{"formula": "Te-Si-Se glass (25 at.% Si and 25 at.% Se, balance Te)", "xc": "r2SCAN+rVV10", "remark": "a learned potential made the glass; its conductivities tend to be high", "κ_min (Cahill-Pohl, 300 K) [W m⁻¹ K⁻¹]": 0.23, "glass-limit thermal conductivity from Cahill's formula for T ≫ ΘD [W m⁻¹ K⁻¹]": 0.24, "longitudinal elastic wave speed [km s⁻¹]": 2.14, "transverse sound velocity [km s⁻¹]": 1.17}
{"formula": "Hf0.92Ge0.08Ox glass", "xc": "r2SCAN+rVV10", "remark": "a learned potential made the glass", "κ_min (Cahill-Pohl, 300 K) [W m⁻¹ K⁻¹]": 0.91, "glass-limit thermal conductivity from Cahill's formula for T ≫ ΘD [W m⁻¹ K⁻¹]": 1.0, "longitudinal elastic wave speed [km s⁻¹]": 4.73, "transverse sound velocity [km s⁻¹]": 2.45}
{"formula": "zirconium yttrium oxynitride glass (Y/(Zr+Y) = 0.12, N/(N+O) = 0.23)", "xc": "r2SCAN+rVV10", "remark": "a learned potential made the glass", "κ_min (Cahill-Pohl, 300 K) [W m⁻¹ K⁻¹]": 1.0, "glass-limit thermal conductivity from Cahill's formula for T ≫ ΘD [W m⁻¹ K⁻¹]": 1.2, "longitudinal elastic wave speed [km s⁻¹]": 6.00, "transverse sound velocity [km s⁻¹]": 3.09}
{"formula": "amorphous Al60La40 oxide", "xc": "r2SCAN+rVV10", "remark": "a learned potential made the glass", "κ_min (Cahill-Pohl, 300 K) [W m⁻¹ K⁻¹]": 0.98, "glass-limit thermal conductivity from Cahill's formula for T ≫ ΘD [W m⁻¹ K⁻¹]": 1.1, "longitudinal elastic wave speed [km s⁻¹]": 5.57, "transverse sound velocity [km s⁻¹]": 2.92}
{"formula": "amorphous As15Ge9Te56S20", "xc": "r2SCAN+rVV10", "remark": "a learned potential made the glass; its conductivities tend to be high", "κ_min (Cahill-Pohl, 300 K) [W m⁻¹ K⁻¹]": 0.25, "glass-limit thermal conductivity from Cahill's formula for T ≫ ΘD [W m⁻¹ K⁻¹]": 0.26, "longitudinal elastic wave speed [km s⁻¹]": 2.25, "transverse sound velocity [km s⁻¹]": 1.23}
{"formula": "an amorphous solid of 80.5% In2O3, 16.5% SnO2, 3.1% ZnO by moles", "xc": "r2SCAN+rVV10", "remark": "a learned potential made the glass", "κ_min (Cahill-Pohl, 300 K) [W m⁻¹ K⁻¹]": 0.88, "glass-limit thermal conductivity from Cahill's formula for T ≫ ΘD [W m⁻¹ K⁻¹]": 0.98, "longitudinal elastic wave speed [km s⁻¹]": 4.93, "transverse sound velocity [km s⁻¹]": 2.43}
{"formula": "amorphous Ti68Nb18Al14 oxide", "xc": "r2SCAN+rVV10", "remark": "a learned potential made the glass", "κ_min (Cahill-Pohl, 300 K) [W m⁻¹ K⁻¹]": 1.2, "glass-limit thermal conductivity from Cahill's formula for T ≫ ΘD [W m⁻¹ K⁻¹]": 1.4, "longitudinal elastic wave speed [km s⁻¹]": 6.27, "transverse sound velocity [km s⁻¹]": 3.29}
{"formula": "Si0.55Zr0.25Ti0.2O2 glass", "xc": "r2SCAN+rVV10", "remark": "a learned potential made the glass", "κ_min (Cahill-Pohl, 300 K) [W m⁻¹ K⁻¹]": 1.0, "glass-limit thermal conductivity from Cahill's formula for T ≫ ΘD [W m⁻¹ K⁻¹]": 1.2, "longitudinal elastic wave speed [km s⁻¹]": 5.66, "transverse sound velocity [km s⁻¹]": 3.28}
{"formula": "amorphous La64Sr36 oxide", "xc": "r2SCAN+rVV10", "remark": "a learned potential made the glass", "κ_min (Cahill-Pohl, 300 K) [W m⁻¹ K⁻¹]": 0.64, "glass-limit thermal conductivity from Cahill's formula for T ≫ ΘD [W m⁻¹ K⁻¹]": 0.68, "longitudinal elastic wave speed [km s⁻¹]": 4.29, "transverse sound velocity [km s⁻¹]": 2.13}
{"formula": "amorphous Y65Zr19Hf10Ta6 oxide", "xc": "r2SCAN+rVV10", "remark": "a learned potential made the glass", "κ_min (Cahill-Pohl, 300 K) [W m⁻¹ K⁻¹]": 0.93, "glass-limit thermal conductivity from Cahill's formula for T ≫ ΘD [W m⁻¹ K⁻¹]": 1.0, "longitudinal elastic wave speed [km s⁻¹]": 5.35, "transverse sound velocity [km s⁻¹]": 2.70}
{"formula": "Si0.94La0.06O1.97 glass", "xc": "r2SCAN+rVV10", "remark": "a learned potential made the glass; the cells have voids", "κ_min (Cahill-Pohl, 300 K) [W m⁻¹ K⁻¹]": 0.96, "glass-limit thermal conductivity from Cahill's formula for T ≫ ΘD [W m⁻¹ K⁻¹]": 1.1, "longitudinal elastic wave speed [km s⁻¹]": 5.57, "transverse sound velocity [km s⁻¹]": 3.27}
{"formula": "Se0.76Si0.24 glass", "xc": "r2SCAN+rVV10", "remark": "a learned potential made the glass; its conductivities tend to be high", "κ_min (Cahill-Pohl, 300 K) [W m⁻¹ K⁻¹]": 0.23, "glass-limit thermal conductivity from Cahill's formula for T ≫ ΘD [W m⁻¹ K⁻¹]": 0.24, "longitudinal elastic wave speed [km s⁻¹]": 2.04, "transverse sound velocity [km s⁻¹]": 1.09}